Computed values

[DFT-HSE06] Ca3Ga2GeSi in Imm2: calculated bandgap = 0.00 eV